DFT results

1. TaNbPd2B2 (Amm2): DFT-r2SCAN shear modulus 124 GPa, Young's modulus 319 GPa, Poisson ratio 0.29, density 11.3 g/cm³, hydrostatic bulk modulus 248 GPa, universal anisotropy index 1.0
2. C7H9NO2Se (P1), constrained to the C7H9NO2S lattice: HSE06+BSE binding energy of the lowest direct exciton 1.609 eV, energy of the lowest bright exciton 4.090 eV, refractive index at 589 nm with excitons 1.879
3. Mg3GeS4 (I-42m): DFT-r2SCAN lowest optical phonon at the zone centre (negative if imaginary) 83.49 cm⁻¹, mean electronic relative permittivity 4.958, long-wavelength refractive index (mean over directions) 2.227, birefringence (extraordinary less ordinary index) -0.055
4. Zn2SiO4-I, single Si ↔ Zn site swap, charge: 0: DFT-r2SCAN energy to exchange two nearby atoms 2.99 eV